Calculated properties

Crystal  Space group  Theory  Lowest optical phonon at Γ (negative if imaginary) by a learned potential [cm⁻¹]  Highest phonon at Γ without the LO shift by a learned potential [cm⁻¹]  Lowest phonon among the waves that double the cell (negative if imaginary) by a learned potential [cm⁻¹]  Most imaginary phonon (negative, or 0 if there is none) by a learned potential [cm⁻¹]  Top of the phonon spectrum by a learned potential [cm⁻¹]  Mean phonon frequency by a learned potential [cm⁻¹]
Ni6GeBi3S4  Cm  PET-MAD, harmonic (on a structure that the potential relaxed and DFT didn't)  55  379  26  0  382  165